Simulation summary

crystal, symmetry, case, method, remark, result
TaNbCN, "R3m, #160", "neutral point defect C_i, 28-atom supercell, elemental reference states", LDA, doubtful: it includes the strain energy of another functional's geometry, formation energy 4.3 eV
Zr2Co, I4/mcm, -, r2SCAN, -, density 7.25 g/cm³; states at Fermi level 0.88 per eV per atom
Cs2CuCoS2Cl, "Cccm, #66", -, r2SCAN, -, magnetic moment 0.0 μB/atom
NaNCO, R3m, -, PBEsol, -, hole mass (harmonic mean over directions) 2.442 m_e; elastic constant C11 35.15 GPa; elastic constant C12 13.12 GPa; elastic constant C13 20.41 GPa; elastic constant C33 90.89 GPa